First-principles data

[r2SCAN] C₃H₆P₂O₃ (space group #31): E_g (r2SCAN, no SOC) = 5.11 eV
[r2SCAN] Ca₃B₂N₄ (space group #58): E_g (r2SCAN, no SOC) = 2.91 eV
[r2SCAN] Ca₄SbPO (space group #107): E_g (r2SCAN, no SOC) = 1.52 eV
[r2SCAN] Mg₂ZnSnF₈ (magnesium zinc tin fluoride) (space group #65): E_g (r2SCAN, no SOC) = 3.89 eV
[r2SCAN] In2ZrF6 (space group C2/m): E_g (r2SCAN, no SOC) = 2.74 eV
[r2SCAN] moganite-type AlPO4 (space group P2/c): E_g (r2SCAN, no SOC) = 6.53 eV; vs measured: AlPO4 (phase not stated): optical gap = 8.1 eV
[r2SCAN] C17H13Cl2NO4 (space group P-1): E_g (r2SCAN, no SOC) = 2.64 eV
[r2SCAN] RbSrZnBr₅ (rubidium strontium zinc bromide) (space group #15): E_g (r2SCAN, no SOC) = 4.43 eV
[r2SCAN] Cs₄CeO₄ (cesium cerium oxide) (space group #12): E_g (r2SCAN, no SOC) = 2.50 eV
[r2SCAN] KSrSb (potassium strontium antimonide) (space group #129): E_g (r2SCAN, no SOC) = 1.76 eV
[r2SCAN] KAg(NO3)2 (space group P21/c): E_g (r2SCAN, no SOC) = 2.83 eV
[r2SCAN] SrSiAs₂ (space group #15): E_g (r2SCAN, no SOC) = 1.11 eV
[r2SCAN] RaBe2P2 (space group I4/mmm): E_g (r2SCAN, no SOC) = 0.70 eV
[r2SCAN] LaCuSnTeSe₂ (space group #63): E_g (r2SCAN, no SOC) = 1.06 eV
[r2SCAN] CsHgAsCl₆ (space group #149): E_g (r2SCAN, no SOC) = 3.13 eV
[r2SCAN] MgP₆N₁₂H₄ (space group #64): E_g (r2SCAN, no SOC) = 4.73 eV